Calculated properties

DFT (PBEsol) run on barium magnesium boride (BaMg27B48) (#189) finished: unit-cell volume = 839.8 Å³, number of atoms in the cell = 76, volume per atom = 11.05 Å³
PET-OMAD-S (machine-learned potential) run on B2 Ga1 P3 (#156) finished: unit-cell volume = 84.47 Å³, number of formula units Z = 1, volume per atom = 14.08 Å³
r2SCAN+rVV10 run on zirconium tantalum aluminum carbide (ZrTa3Al2C2) (#156) finished: unit-cell volume = 118.9 Å³, number of atoms in the cell = 8
r2SCAN+rVV10 run on Nb2 Pd1 Se1 Te5 (#8) finished: unit-cell volume = 479.4 Å³, number of atoms in the cell = 18
r2SCAN meta-GGA run on titanium cobalt germanide (TiCo6Ge6) (#191) finished: unit-cell volume (Z = 1) = 163.5 Å³
r2SCAN meta-GGA run on scandium rhodium sulfide (Sc5Rh3S12) (#2) finished: unit-cell volume = 395.8 Å³, number of atoms in the cell = 20, volume per atom = 19.79 Å³
DFT (PBEsol) run on hafnium niobium carbide (Hf2Nb2C3) (#12) finished: unit-cell volume = 184.0 Å³, number of formula units Z = 2
r2SCAN meta-GGA run on SrTm2O4 (Pnma) finished: unit-cell volume (28 atoms) = 391.4 Å³
r2SCAN meta-GGA run on Ca1 O3 Si1 (#63) finished: unit-cell volume (60 atoms) = 792.0 Å³
r2SCAN+rVV10 run on Ba1 O6 Pb1 Si2 (#4) finished: unit-cell volume = 308.2 Å³, number of formula units Z = 2
r2SCAN meta-GGA run on nickel boride (Ni7B3) (#186) finished: unit-cell volume (Z = 2) = 178.6 Å³, volume per atom = 8.930 Å³
r2SCAN meta-GGA run on Ta-Nb-Pd compound TaNb6Pd (#200) finished: unit-cell volume = 143.0 Å³, number of atoms in the cell = 8
r2SCAN meta-GGA run on Co-Al compound Co5Al3 (#65) (remark: doubtful) finished: unit-cell volume = 182.5 Å³, number of formula units Z = 2, volume per atom = 11.40 Å³
r2SCAN+rVV10 run on ordered Rb0.2Na0.8Br (#12) finished: unit-cell volume = 569.4 Å³, number of atoms in the cell = 20, volume per atom = 28.47 Å³
MACE-MPA-0 (machine-learned potential) run on BaNi4InO7 (F-43m) finished: unit-cell volume = 694.7 Å³, number of formula units Z = 4
r2SCAN+SOC run on tantalum oxide (TaO2) (#88) finished: unit-cell volume = 1123 Å³, number of formula units Z = 32, volume per atom = 11.70 Å³